DFT results

Mg5Mn2O8 [Immm, #71] / r2SCAN+U / unit cell volume (Z = 2) 301.5 Å³
chalcopyrite zinc tin diphosphide [I-42d, #122] / CAM-B3LYP+SOC / unit cell volume 365.5 Å³ / number of formula units Z 4
BiGeTa5W17 [I4mm, #107] / r²SCAN / unit-cell volume 821.3 Å³ / number of atoms in the cell 48 / volume per atom 17.11 Å³
Ag4Au4Pd [I4/mmm, #139] / PBEsol / conventional cell volume (Z = 2) 296.8 Å³ / volume per atom 16.49 Å³
AcLa3O14Ti4 [R-3m, #166] / r2SCAN+U / cell volume V (hexagonal axes) 865.3 Å³ / number of formula units Z 3
F7Tl2W [Cc, #9] / r2SCAN+U / unit cell volume (Z = 4) 671.6 Å³
BaGdKMo3O12 [C2, #5] / r²SCAN / unit-cell volume (72 atoms) 1091 Å³
Ca3Cl3P [Pm-3m, #221] / vdW-DF2 / unit-cell volume 192.2 Å³ / number of formula units Z 1 / volume per atom 27.46 Å³
BaSrPb2O6 [I-42m] / MACE-MPA-0 (machine-learned potential) / cell volume 316.8 Å³ / number of formula units Z 2 / volume per atom 15.84 Å³
BaCaMo2O8 [I-4, #82] / WC / unit-cell volume 352.3 Å³ / number of formula units Z 2 / volume per atom 14.68 Å³
Sc2SnTe [P4/nmm, #129] / r²SCAN / cell volume V (8 atoms) 205.9 Å³ / volume per atom 25.74 Å³
Cl6Na2PbSn [R3, #146] / r2SCAN+SOC / cell volume (hexagonal axes) 866.0 Å³ / number of atoms in the cell 30